DFT results

When rhombohedral Ba5In4Sn4Br2 in R-3m is calculated with r²SCAN+rVV10, the volume of the conventional unit cell (hexagonal axes) is 1564 Å³ and the number of formula units Z is 3.

When monoclinic ZrTi3Si4 in Cm is calculated with MACE-MPA-0 (machine-learned potential), the volume of the conventional unit cell (16 atoms) is 250.0 Å³ and the volume per atom is 15.62 Å³.

We ran MACE-MPA-0 (machine-learned potential) on ZnGeO3 in C2/c and found that its volume of the conventional unit cell is 498.4 Å³ and its number of formula units Z is 8.

We ran r2SCAN meta-GGA on orthorhombic TiTa4W3 in Pmmm and found that its volume of the conventional unit cell (8 atoms) is 135.7 Å³.

We ran r²SCAN+U+rVV10 on monoclinic Ti2VCl6 in C2/m and found that its volume of the conventional unit cell (18 atoms) is 404.3 Å³.

When InGaAl2Sb4 in P-4m2 is calculated with PET-OMAD-S+D3(BJ) (machine-learned potential), the volume of the conventional unit cell (8 atoms) is 233.7 Å³.

When trigonal MgZnO2 in P3m1 is calculated with rSCAN, the volume of the conventional unit cell is 47.08 Å³ and the number of atoms in the cell is 4.

We ran DFT (PBE) on CuPt-ordered InGaAs2 in R3m and found that its volume of the conventional unit cell (hexagonal axes, 12 atoms) is 319.9 Å³ and its volume per atom is 26.66 Å³.